compound	symmetry	system	theory	remark	result	experimental value
Rb	Fddd	-	r2SCAN meta-GGA	-	energy above hull 61 meV/atom; cohesive energy 0.69 eV/atom; states at Fermi level 0.89 per eV per atom; unenhanced Sommerfeld coefficient 2.10 mJ/(mol K²); density 1.46 g/cm³	Rb (Im-3m): cohesive energy 80.9 kJ/mol (enthalpy of atomisation), Sommerfeld coefficient 2.41 mJ/(mol K²) (low-temperature calorimetry), density 1.534 g/cm³ (293 K)
Y4ZnS2	Cmcm, no. 63	-	r2SCAN meta-GGA	-	energy above hull 1 meV/atom; cohesive energy 4.84 eV/atom; states at Fermi level 0.74 per eV per atom; unenhanced Sommerfeld coefficient 12.25 mJ/(mol K²); density 4.76 g/cm³	-
Cr2(PO4)(P2O7)	C2/c, no. 15	-	r2SCAN+U	-	vibrational entropy (50 K) 10 J/(mol K); vibrational entropy (100 K) 45 J/(mol K); vibrational entropy (200 K) 138 J/(mol K); vibrational entropy (298 K) 226 J/(mol K); vibrational entropy (600 K) 435 J/(mol K); vibrational entropy (1000 K) 621 J/(mol K)	-
La4Ir2Ag	R-3m, no. 166	-	r2SCAN+rVV10	-	energy above hull 67 meV/atom; cohesive energy 5.58 eV/atom; states at Fermi level 0.73 per eV per atom; unenhanced Sommerfeld coefficient 11.97 mJ/(mol K²); density 8.09 g/cm³; formation energy with spin-orbit coupling -0.511 eV/atom	-
PdAu2Al6	Immm, no. 71	-	r2SCAN meta-GGA	-	energy above hull 4 meV/atom; cohesive energy 4.15 eV/atom; states at Fermi level 0.32 per eV per atom; unenhanced Sommerfeld coefficient 6.84 mJ/(mol K²); density 6.86 g/cm³; formation energy with spin-orbit coupling -0.573 eV/atom	-
Fe3Co2Ir3	Pmmm, no. 47	-	r2SCAN meta-GGA	-	energy above hull 120 meV/atom; cohesive energy 5.65 eV/atom; states at Fermi level 0.59 per eV per atom; unenhanced Sommerfeld coefficient 11.12 mJ/(mol K²); density 13.71 g/cm³; formation energy with spin-orbit coupling -0.050 eV/atom	-
Ta5W3	P4/mmm, no. 123	-	r2SCAN meta-GGA	-	vibrational entropy (50 K) 26.4 J/(mol K); vibrational entropy (100 K) 98.4 J/(mol K); vibrational entropy (200 K) 212.8 J/(mol K); vibrational entropy (298 K) 287.2 J/(mol K); vibrational entropy (600 K) 424.0 J/(mol K); vibrational entropy (1000 K) 524.8 J/(mol K)	-
ordered Sc2Se2.5S0.5	C2/m, no. 12	-	r2SCAN meta-GGA	-	vibrational entropy (50 K) 16.0 J/(mol K); vibrational entropy (100 K) 55.0 J/(mol K); vibrational entropy (200 K) 121.5 J/(mol K); vibrational entropy (298 K) 167.0 J/(mol K); vibrational entropy (600 K) 251.0 J/(mol K); vibrational entropy (1000 K) 314.0 J/(mol K)	-
Ac2BiNiO6	C2/m, no. 12	-	r2SCAN+U	-	energy above hull 93 meV/atom; states at Fermi level 0.13 per eV per atom; unenhanced Sommerfeld coefficient 3.1 mJ/(mol K²); density 9.35 g/cm³; formation energy with spin-orbit coupling -2.399 eV/atom	-
ScIn2VO6	R3	-	r2SCAN+U	-	vibrational entropy (50 K) 10 J/(mol K); vibrational entropy (100 K) 41 J/(mol K); vibrational entropy (200 K) 120 J/(mol K); vibrational entropy (298 K) 190 J/(mol K); vibrational entropy (600 K) 342 J/(mol K); vibrational entropy (1000 K) 465 J/(mol K)	-
quadruple perovskite CaCu3Fe4O12	Im-3, no. 204	-	r2SCAN+U	-	energy above hull 50 meV/atom; states at Fermi level 0.10 per eV per atom; unenhanced Sommerfeld coefficient 4.4 mJ/(mol K²); density 5.41 g/cm³	-
Mg2Ru5GaB2	Pmc21, no. 26	-	r2SCAN meta-GGA	-	energy above hull 54 meV/atom; cohesive energy 5.26 eV/atom; states at Fermi level 0.68 per eV per atom; unenhanced Sommerfeld coefficient 16.0 mJ/(mol K²); density 8.37 g/cm³	-
amorphous Ti56Ta44 oxide	-	-	r2SCAN+rVV10	a learned potential made the glass	vibrational entropy at 300 K 2.23 k_B per atom; zero-point energy 73.5 meV/atom	-
ScFe4P2	P42/mnm	(100) surface, 10.2 Å film	PBEsol+DMFT	-	electronic heat capacity coefficient γ 64.750 mJ/(mol K²)	-
NaCaLaH6	P3, no. 143	-	r2SCAN meta-GGA	-	isochoric heat capacity (50 K) 27.0 J/(mol K); isochoric heat capacity (100 K) 54.0 J/(mol K); isochoric heat capacity (200 K) 85.5 J/(mol K); isochoric heat capacity (298 K) 118.8 J/(mol K); isochoric heat capacity (600 K) 180.9 J/(mol K); isochoric heat capacity (1000 K) 207.0 J/(mol K)	-
Pb3ZrTi2O9	Pmm2	-	r2SCAN meta-GGA	-	vibrational entropy (50 K) 52 J/(mol K); vibrational entropy (100 K) 132 J/(mol K); vibrational entropy (200 K) 278 J/(mol K); vibrational entropy (298 K) 390 J/(mol K); vibrational entropy (600 K) 622 J/(mol K); vibrational entropy (1000 K) 807 J/(mol K)	-
B2 CoAl	Pm-3m	-	PBEsol+DMFT	-	electronic heat capacity coefficient γ 2.094 mJ/(mol K²)	-
Au3Sn2Ge2	C2/m	-	r2SCAN meta-GGA	-	energy above hull 111 meV/atom; cohesive energy 3.47 eV/atom; states at Fermi level 0.32 per eV per atom; unenhanced Sommerfeld coefficient 5.25 mJ/(mol K²); density 10.57 g/cm³; formation energy with spin-orbit coupling 0.033 eV/atom	-
SrLaAgZn	P4mm	-	r2SCAN meta-GGA	-	energy above hull 51 meV/atom; cohesive energy 2.78 eV/atom; states at Fermi level 0.73 per eV per atom; unenhanced Sommerfeld coefficient 6.92 mJ/(mol K²); density 5.85 g/cm³	-
Ce4Sb3	I-43d	-	r2SCAN+rVV10	-	energy above hull 0.0 meV/atom; cohesive energy 4.90 eV/atom; states at Fermi level 0.45 per eV per atom; unenhanced Sommerfeld coefficient 7.42 mJ/(mol K²); density 7.00 g/cm³; formation energy with spin-orbit coupling -1.212 eV/atom	Sommerfeld coefficient 639.8 mJ/(mol K²) (Th3P4 type, high-temperature value, above magnetic transition, zero field)
Ti3TaW	C2/m, no. 12	-	r2SCAN meta-GGA	-	energy above hull 63 meV/atom; cohesive energy 5.97 eV/atom; states at Fermi level 1.19 per eV per atom; unenhanced Sommerfeld coefficient 14.05 mJ/(mol K²); density 9.97 g/cm³; formation energy with spin-orbit coupling 0.026 eV/atom	-
TiVN	P3m1, no. 156	(11-20)-oriented surface, d_slab = 7.2 Å	PBEsol+DMFT	-	electronic heat capacity coefficient γ 12.924 mJ/(mol K²)	-
Sr6CdHf(BO3)6	R-3, no. 148	element: Sr	r2SCAN, harmonic	-	ratio of the lowest phonon gap's upper edge to its lower (1 if there is no gap) by r2SCAN 1.02; zero-point energy by r2SCAN 86.0 meV per atom; vibrational entropy at 298 K by r2SCAN 637 J/(mol K); mean frequency of Sr's vibrations by r2SCAN 132 cm⁻¹; mean force constant of Sr by r2SCAN 112 N/m; root-mean-square displacement of Sr along one axis at 0 K by r2SCAN 0.0417 Å	-
CaSO4 (anhydrous calcium sulfate)	I-42m, no. 121	-	a learned potential, harmonic, at constant volume, without any electrons' part, on a structure that the potential relaxed and DFT didn't	-	harmonic heat capacity at 298 K by a learned potential 97.2 J/(mol K)	CaSO4 (anhydrite (insoluble), Cmcm): heat capacity 23.82 cal/(mol K) (298 K)
Ti3NbSe8	R-3m	-	r2SCAN+rVV10	-	energy above hull 25 meV/atom; cohesive energy 4.80 eV/atom; states at Fermi level 0.44 per eV per atom; unenhanced Sommerfeld coefficient 12.5 mJ/(mol K²); density 5.31 g/cm³	-
Cs3Ga2F9	P63/mmc	-	r2SCAN meta-GGA	-	vibrational entropy (50 K) 71 J/(mol K); vibrational entropy (100 K) 171 J/(mol K); vibrational entropy (200 K) 330 J/(mol K); vibrational entropy (298 K) 445 J/(mol K); vibrational entropy (600 K) 671 J/(mol K); vibrational entropy (1000 K) 846 J/(mol K)	-
WCr3	Fm-3m, no. 225	-	PBEsol+DMFT	-	electronic heat capacity coefficient γ 7.724 mJ/(mol K²)	-
Re5Fe	Cmmm, no. 65	with the lattice vectors of Mn5Fe	PBEsol+DMFT	-	electronic heat capacity coefficient γ 15.924 mJ/(mol K²)	-
CoPt4Ni3	I4/mmm, no. 139	under 1.5 GPa	PBEsol+DMFT	-	electronic heat capacity coefficient γ 70.912 mJ/(mol K²)	-
Y2Co2Sn	Cmmm	-	r2SCAN meta-GGA	-	energy above hull 87 meV/atom; cohesive energy 4.61 eV/atom; states at Fermi level 0.33 per eV per atom; unenhanced Sommerfeld coefficient 3.90 mJ/(mol K²); density 6.58 g/cm³; formation energy with spin-orbit coupling -0.416 eV/atom	-
PdAu8Al2	C2/m, no. 12	-	r2SCAN meta-GGA	-	energy above hull 66 meV/atom; cohesive energy 3.71 eV/atom; states at Fermi level 0.29 per eV per atom; unenhanced Sommerfeld coefficient 7.6 mJ/(mol K²); density 15.69 g/cm³; formation energy with spin-orbit coupling -0.211 eV/atom	-
Ta5VC3	P3m1, no. 156	-	PBEsol+DMFT	-	electronic heat capacity coefficient γ 6.975 mJ/(mol K²)	-